r²SCAN+rVV10 predicts that Sr6As3F in Cmc21, No. 36 has a field gradient Vzz (F) of -0.39 ×10²¹ V/m² and a field gradient's asymmetry (F) of 0.34. r²SCAN+U gives LiTl2MnF6 in I4/mmm, No. 139 a field gradient Vzz (Mn) of -6.95 ×10²¹ V/m², a field gradient's asymmetry (Mn) of 0.00, a quadrupole coupling size (Mn) of 55.5 MHz and a highest NQR line (Mn) of 16.6 MHz.